crystal & space group & theory & shear modulus [GPa] & Young's modulus (Y) [GPa] & Poisson's coefficient ν & ρ$_{calc}$ [g/cm3] & B [GPa] & universal anisotropy index A^U \\
\hline
silver scandium zirconium selenide AgScZrSe$_{4}$ & Imma & r²SCAN+rVV10 & 18.8 & 51.7 & 0.37 & 5.33 & 67.6 & 0.96 \\